We ran DFT (r2SCAN) on CaW2O7 [Cmc21] and found that its unit cell volume is 499.6 Å³ and its number of atoms in the cell is 40.

We ran EAM (force field) on Cu₂Au₇ [#12] and found that its unit cell volume (18 atoms) is 285.9 Å³.